Computed values

With DFT (r2SCAN), we obtain for Ca2AgSn (Fm-3m) an unscreened free-carrier plasma energy ħω_p of 4.08 eV, an energy of the lowest plasmon mode of 11.11 eV, a threshold photon energy ħω_ib for interband absorption of 0.47 eV, a localized surface plasmon resonance quality factor −ε1/ε2 at 633 nm of 0.05, an opaque-surface solar absorptance α_sol of 47 % and a visible light transmission (VLT) through a 10 nm film of 31 %.
With r2SCAN+rVV10, we obtain for NaCl-type yttrium monotelluride an unscreened free-carrier plasma energy ħω_p of 5.89 eV, an energy of the lowest plasmon mode of 16.10 eV, a localized surface plasmon resonance quality factor −ε1/ε2 at 633 nm of 0.82, an opaque-surface solar absorptance α_sol of 41 %, a visible light transmission (VLT) through a 10 nm film of 77 % and an average interband ε₂ between 800 and 2500 nm of 2.0.
Calculations on Fe3GaRh4 (P4/mmm, No. 123) with DFT (r2SCAN) yield an unscreened free-carrier plasma energy ħω_p of 4.56 eV, an opaque-surface solar absorptance α_sol of 43 %, a visible light transmission (VLT) through a 10 nm film of 16 %, a spectral width of the indefinite-permittivity range of 0.00 eV and an average interband ε₂ between 800 and 2500 nm of 22.
Calculations on SrCaSi3 (Cmcm) with DFT (r2SCAN) yield an unscreened free-carrier plasma energy ħω_p of 3.46 eV, a smallest principal value of unscreened ħω_p of 1.92 eV, an energy of the lowest plasmon mode of 13.44 eV, a localized surface plasmon resonance quality factor −ε1/ε2 at 633 nm of 0.09, an opaque-surface solar absorptance α_sol of 51 % and a visible light transmission (VLT) through a 10 nm film of 62 %.
Calculations on InSe5Sn4 (Immm, No. 71) with r2SCAN+rVV10 yield an unscreened free-carrier plasma energy ħω_p of 2.55 eV, a smallest principal value of unscreened ħω_p of 2.37 eV, an energy of the lowest plasmon mode of 15.33 eV, a threshold photon energy ħω_ib for interband absorption of 0.35 eV, an opaque-surface solar absorptance α_sol of 44 % and a visible light transmission (VLT) through a 10 nm film of 12 %.
Calculations on La2Al3Sn (Pmm2) with DFT (r2SCAN) yield an unscreened free-carrier plasma energy ħω_p of 3.35 eV, a smallest principal value of unscreened ħω_p of 2.93 eV, an energy of the lowest plasmon mode of 12.80 eV, an opaque-surface solar absorptance α_sol of 48 %, a visible light transmission (VLT) through a 10 nm film of 30 % and a spectral width of the indefinite-permittivity range of 0.00 eV.
Calculations on double hexagonal close-packed cerium (P63/mmc, No. 194) with DFT (r2SCAN) yield an unscreened free-carrier plasma energy ħω_p of 4.21 eV, an energy of the lowest plasmon mode of 10.98 eV, a localized surface plasmon resonance quality factor −ε1/ε2 at 633 nm of 0.23, an opaque-surface solar absorptance α_sol of 25 %, a visible light transmission (VLT) through a 10 nm film of 9 % and a spectral width of the indefinite-permittivity range of 0.00 eV.
Calculations on Cu5Ni5Y2 (Pmmm, No. 47) with DFT (r2SCAN) yield an unscreened free-carrier plasma energy ħω_p of 3.82 eV, a smallest principal value of unscreened ħω_p of 3.06 eV, an energy of the lowest plasmon mode of 12.19 eV, a localized surface plasmon resonance quality factor −ε1/ε2 at 633 nm of 0.54, an opaque-surface solar absorptance α_sol of 34 % and a visible light transmission (VLT) through a 10 nm film of 26 %.
With DFT (r2SCAN), we obtain for AuIn2La8 (C2/m, No. 12) an unscreened free-carrier plasma energy ħω_p of 2.03 eV, a smallest principal value of unscreened ħω_p of 1.83 eV, an energy of the lowest plasmon mode of 11.36 eV, a localized surface plasmon resonance quality factor −ε1/ε2 at 633 nm of 0.35, an opaque-surface solar absorptance α_sol of 36 % and a visible light transmission (VLT) through a 10 nm film of 21 %.
Calculations on Y3PdIn2Al3 (P-62m) with DFT (r2SCAN) yield an unscreened free-carrier plasma energy ħω_p of 2.88 eV, a smallest principal value of unscreened ħω_p of 2.39 eV, an energy of the lowest plasmon mode of 13.56 eV, an opaque-surface solar absorptance α_sol of 47 %, a visible light transmission (VLT) through a 10 nm film of 22 % and a spectral width of the indefinite-permittivity range of 0.00 eV.
Calculations on CrIr6Ni (P4/mmm, No. 123) with DFT (r2SCAN) yield an unscreened free-carrier plasma energy ħω_p of 6.64 eV, a smallest principal value of unscreened ħω_p of 6.36 eV, a localized surface plasmon resonance quality factor −ε1/ε2 at 633 nm of 0.34, an opaque-surface solar absorptance α_sol of 26 %, a visible light transmission (VLT) through a 10 nm film of 9 % and a spectral width of the indefinite-permittivity range of 0.00 eV.
With DFT (r2SCAN), we obtain for BaIn6Ir4 (I-42m, No. 121) an unscreened free-carrier plasma energy ħω_p of 2.18 eV, a smallest principal value of unscreened ħω_p of 2.07 eV, an energy of the lowest plasmon mode of 11.97 eV, an opaque-surface solar absorptance α_sol of 50 %, a visible light transmission (VLT) through a 10 nm film of 34 % and a spectral width of the indefinite-permittivity range of 0.00 eV.
With DFT (r2SCAN), we obtain for CoFe4PtSi2 (P-4m2, No. 115) an unscreened free-carrier plasma energy ħω_p of 5.22 eV, a smallest principal value of unscreened ħω_p of 5.14 eV, an energy of the lowest plasmon mode of 20.60 eV, a localized surface plasmon resonance quality factor −ε1/ε2 at 633 nm of 0.21, an opaque-surface solar absorptance α_sol of 43 % and a visible light transmission (VLT) through a 10 nm film of 24 %.
With r2SCAN+rVV10, we obtain for PSiTe2Y4 (P2/m, No. 10) an unscreened free-carrier plasma energy ħω_p of 3.41 eV, a smallest principal value of unscreened ħω_p of 2.83 eV, an energy of the lowest plasmon mode of 0.97 eV, a width of the transparency window above the plasmon of 0.00 eV, an opaque-surface solar absorptance α_sol of 64 % and a visible light transmission (VLT) through a 10 nm film of 45 %.
With r2SCAN+rVV10, we obtain for La2NSn (Cccm, No. 66) an unscreened free-carrier plasma energy ħω_p of 2.94 eV, a smallest principal value of unscreened ħω_p of 1.76 eV, an energy of the lowest plasmon mode of 12.33 eV, an opaque-surface solar absorptance α_sol of 53 %, a visible light transmission (VLT) through a 10 nm film of 45 % and a spectral width of the indefinite-permittivity range of 0.14 eV.
Calculations on GaHfNiPt (F-43m, No. 216) with DFT (r2SCAN) yield an unscreened free-carrier plasma energy ħω_p of 4.67 eV, an energy of the lowest plasmon mode of 14.59 eV, an opaque-surface solar absorptance α_sol of 46 %, a visible light transmission (VLT) through a 10 nm film of 31 % and an average interband ε₂ between 800 and 2500 nm of 30.